First-principles data

With PBE+U, we obtain for Li4Cr3MnO8 (space group P-1) a volume of the conventional unit cell of 147.8 Å³ and a number of atoms in the cell of 16.

Calculations on K$_{3}$CuF$_{6}$ (space group P2$_{1}$/c) with r2SCAN yield a volume of the conventional unit cell of 319.2 Å³, a number of formula units Z of 2 and a volume per atom of 15.96 Å³.

Calculations on AgAuO$_{2}$ (space group Pmmm) with PBEsol yield a volume of the conventional unit cell (Z = 1) of 58.97 Å³.

Calculations on Ca$_{3}$W$_{2}$N$_{6}$ (space group I4/mmm) with PBEsol yield a volume of the conventional unit cell of 292.8 Å³ and a number of atoms in the cell of 22.

With optB88-vdW, we obtain for NaCl-type YbS a volume of the conventional unit cell (Z = 4) of 172.3 Å³ and a volume per atom of 21.54 Å³.

With PBE, we obtain for In (space group R-3m) a volume of the conventional unit cell (hexagonal axes) of 83.89 Å³ and a number of atoms in the cell of 3.

With PBEsol, we obtain for Mg$_{3}$Si (space group P6$_{3}$/m) a volume of the conventional unit cell (8 atoms) of 160.2 Å³.

Calculations on Na$_{4}$HgPdF$_{8}$ (space group Cmmm) with r2SCAN yield a volume of the conventional unit cell (Z = 2) of 393.4 Å³.

With B3LYP, we obtain for Cs$_{2}$ZnGe$_{3}$Te$_{8}$ (space group P2$_{1}$2$_{1}$2$_{1}$) (remark: it relaxed far from the starting structure) a volume of the conventional unit cell (56 atoms) of 2524 Å³.

Calculations on CSi$_{13}$ (space group R3m) with PBEsol yield a volume of the conventional unit cell (hexagonal axes) of 783.8 Å³ and a number of formula units Z of 3.

With r2SCAN+rVV10, we obtain for Ba$_{2}$ScInSe$_{5}$ (space group Cmc2$_{1}$) a volume of the conventional unit cell (36 atoms) of 1033 Å³ and a volume per atom of 28.70 Å³.

With vdW-DF3-opt2, we obtain for lacunar spinel GaV$_{4}$S$_{8}$ (space group F$\bar{4}$3m) a volume of the conventional unit cell (52 atoms) of 879.3 Å³ and a volume per atom of 16.91 Å³.